First-principles data

| Crystal | Functional | Remark | Vibrational entropy at 300 K [k_B per atom] | Zero-point energy (ZPE) [meV/atom] |
|---|---|---|---|---|
| Al-Sr-Si-O glass (cation ratio Al:Sr:Si = 64:27:9) | r²SCAN+rVV10 | a learned potential made the glass | 2.07 | 82.8 |